HISS gives a neutral I interstitial in VCl2I (space group Amm2) (32-atom cell) a total magnetic moment per cell of 15 Bohr magnetons and a highest spin moment of any atom of 1.875 Bohr magnetons.
vdW-DF-C09 predicts that Au substituting for Cu (4-fold site) in alpha-Cu3V2O8 (space group P-1) (1 in 6) has a total magnetic moment per cell of 2.04 Bohr magnetons and a highest spin moment of any atom of 0.419 Bohr magnetons.
DFT-LDA predicts that yttrium-site strontium (SrY) in hexagonal YH3O3 (space group #176) (1 out of 4) (remark: doubtful: the moment doesn't fit the electron count, so bands are partly filled on this k-mesh) has a total magnetic moment per cell of 0.571 Bohr magnetons and a highest spin moment of any atom of 0.036 Bohr magnetons.
BEEF-vdW gives Sb substituting for Se in AgCd2GaSe4 (space group I-42m) (1 in 16) (remark: doubtful: the moment doesn't fit the electron count, so bands are partly filled on this k-mesh) a total magnetic moment per cell of 0.809 Bohr magnetons and a highest spin moment of any atom of 0.169 Bohr magnetons.
RS-DDH gives Cu substituting for Mg (site 2 of 2) in Mg2Cd2HgS5 (space group P1) (1 in 6) a total magnetic moment per cell of 1 Bohr magnetons.
SCAN gives strontium-site lutetium (LuSr) in cubic ordered Sr0.25Ca0.75O (space group #221) (1 out of 4) (remark: doubtful: the moment doesn't fit the electron count, so bands are partly filled on this k-mesh) a total magnetic moment per cell of 0.777 Bohr magnetons and a highest spin moment of any atom of 0.035 Bohr magnetons.
r2SCAN meta-GGA gives neutral hydrogen in an interstitial position (H_{i}) in rock-salt SrS (32-atom supercell) a total magnetic moment per cell of 1 Bohr magnetons.
GGA-PBEsol gives a neutral magnesium monovacancy (VMg) in rhombohedral Mg2Cr3GaS8 (space group #166) (28-atom supercell) (remark: not the ground state) a total magnetic moment per cell of 16 Bohr magnetons and a highest spin moment of any atom of 2.642 Bohr magnetons.
r2SCAN+SOC gives a neutral zinc monovacancy (VZn) (site 2 of 2) in tetragonal Mg3Cd3Zn2S8 (space group #81) (32-atom supercell) a total magnetic moment per cell of 2 Bohr magnetons, a highest spin moment of any atom of 0.309 Bohr magnetons and a maximum absolute m_orb over all atomic sites of 0.003 Bohr magnetons.
r2SCAN+SOC gives Mn substituting for In in zinc-blende InAs (space group F-43m) (25% Mn) a total magnetic moment per cell of 4.005 Bohr magnetons, a highest spin moment of any atom of 4.045 Bohr magnetons and a maximum absolute m_orb over all atomic sites of 0.008 Bohr magnetons.
r2SCAN meta-GGA predicts that neutral hydrogen in an interstitial position (H_{i}) in tetragonal ordered Ge0.375Si0.625 (space group #115) (32-atom supercell) (remark: doubtful: the moment doesn't fit the electron count, so bands are partly filled on this k-mesh) has a total magnetic moment per cell of 0.548 Bohr magnetons and a highest spin moment of any atom of 0.094 Bohr magnetons.
TASK predicts that hafnium-site antimony (SbHf) (next to 6 S) in a sheet of Hf2TiS5Se (16.7% Sb-doped) (remark: doubtful) has a total magnetic moment per cell of 0.500 Bohr magnetons and a highest spin moment of any atom of 0.090 Bohr magnetons.